Within PET-OMAD-S (machine-learned potential), cubic Ag1 Ni2 Sn1 (space group Fm-3m, #225) is found to have a volume of the unit cell of 224.7 Å³ and a number of atoms in the cell of 16. tetragonal Ag6 Al1 In1 (space group P4/mmm, #123) was studied in rev-vdW-DF2, where its volume of the unit cell equals 140.3 Å³ and its number of formula units Z equals 1. orthorhombic Hg6 Nb1 Zr1 (space group Amm2, #38) was studied in DFT-PBEsol, where its volume of the unit cell equals 963.1 Å³, its number of formula units Z equals 6 and its volume per atom equals 20.06 Å³. Within PET-OMat-S (machine-learned potential), LiVS2 (space group C2/m) is found to have a volume of the unit cell (8 atoms) of 118.2 Å³. Within DFT-r2SCAN, trigonal Ni1 P2 Zn1 (space group P-3m1, #164) is found to have a volume of the unit cell of 57.28 Å³, a number of formula units Z of 1 and a volume per atom of 14.32 Å³. Within RPBE, Ni2ZrSn (space group Fm-3m) is found to have a volume of the unit cell (Z = 4) of 257.9 Å³ and a volume per atom of 16.12 Å³. TlBiSe2 (space group R-3m) was studied in PW91, where its volume of the unit cell (hexagonal axes, 12 atoms) equals 373.2 Å³. K4Cu3MgF12 (space group Cmmm) was studied in r2SCAN+U, where its volume of the unit cell equals 518.4 Å³, its number of formula units Z equals 2 and its volume per atom equals 12.96 Å³. Within DFT-PBEsol, orthorhombic As1 P1 Pt10 Tl2 (space group Pmmm, #47) is found to have a volume of the unit cell of 226.2 Å³ and a number of formula units Z of 1. Within PET-OMat-S (machine-learned potential), Mn2Al3Ga3 (space group Cmm2) is found to have a volume of the unit cell of 230.6 Å³, a number of atoms in the cell of 16 and a volume per atom of 14.41 Å³. Within PET-OMat-S (machine-learned potential), trigonal As1 Ga2 Sb1 (space group P3m1, #156) is found to have a volume of the unit cell (4 atoms) of 107.7 Å³. Pb3Zn2Se2Te3 (space group Immm) was studied in DFT-r2SCAN, where its volume of the unit cell equals 570.8 Å³, its number of atoms in the cell equals 20 and its volume per atom equals 28.54 Å³. Within rVV10, NaAlGe (space group P4/nmm) is found to have a volume of the unit cell of 130.7 Å³ and a number of atoms in the cell of 6. Within DFT-r2SCAN, tetragonal Bi2 Tm1 Y1 (space group I4₁/amd, #141) is found to have a volume of the unit cell (Z = 4) of 494.2 Å³. Within DFT (LDA), tetragonal Ca1 N1 Rh1 Si1 (space group P4/nmm, #129) is found to have a volume of the unit cell (8 atoms) of 120.5 Å³. Within r2SCAN+rVV10, trigonal As1 Cl2 Gd2 (space group P-3m1, #164) is found to have a volume of the unit cell of 131.1 Å³ and a number of atoms in the cell of 5.